First-principles data

MoRu₃ (P-6m2) was studied in r²SCAN, where its wavelength of the reflectance dip equals 600 nm and its dip reflectivity R_dip equals 66 %.
Ba₂Ga₃Si (Fmmm) was studied in r²SCAN, where its wavelength of the reflectance dip equals 510 nm and its dip reflectivity R_dip equals 38 %.
Within r²SCAN, Ba₃Pd₂Ga₄ (P-6m2) is found to have a wavelength of the reflectance dip of 460 nm and a dip reflectivity R_dip of 38 %.
RuIrGa2 (P4/mmm) was studied in r²SCAN, where its wavelength of the reflectance dip equals 570 nm and its dip reflectivity R_dip equals 38 %.
paramontroseite VO2 (Pnma) was studied in r2SCAN+U, where its wavelength of the reflectance dip equals 620 nm and its dip reflectivity R_dip equals 9 %.
Ca₂Mg₂In₂N (I4₁/amd) was studied in r²SCAN, where its wavelength of the reflectance dip equals 520 nm and its dip reflectivity R_dip equals 52 %.
Mg₅InGa (P4/mmm) was studied in r²SCAN, where its wavelength of the reflectance dip equals 540 nm and its dip reflectivity R_dip equals 72 %.
ScSe (Cmcm) was studied in r2SCAN+rVV10, where its wavelength of the reflectance dip equals 490 nm and its dip reflectivity R_dip equals 14 %.
Within r2SCAN+rVV10, Na₂Sn₃Te₆ (C2/m) is found to have a wavelength of the reflectance dip of 440 nm and a dip reflectivity R_dip of 32 %.
Within r²SCAN, Nb4SnC2Se (P-6m2) is found to have a wavelength of the reflectance dip of 420 nm and a dip reflectivity R_dip of 39 %.
Sc₃CSeF (P2₁/m) was studied in r²SCAN, where its wavelength of the reflectance dip equals 390 nm and its dip reflectivity R_dip equals 27 %.
Within r²SCAN, Sr₂CuGe₂Si (Fmmm) is found to have a wavelength of the reflectance dip of 400 nm and a dip reflectivity R_dip of 41 %.
PrAlSi₂ (P-3m1) was studied in r²SCAN, where its wavelength of the reflectance dip equals 410 nm and its dip reflectivity R_dip equals 46 %.
Within r²SCAN, Fe₃Co (Cmme) is found to have a wavelength of the reflectance dip of 390 nm and a dip reflectivity R_dip of 49 %.
Within r2SCAN+rVV10, Y₄Cu₃Bi₈ (P-4m2) is found to have a wavelength of the reflectance dip of 560 nm and a dip reflectivity R_dip of 50 %.
Y₅AuZn₄ (P4/mmm) was studied in r²SCAN, where its wavelength of the reflectance dip equals 400 nm and its dip reflectivity R_dip equals 44 %.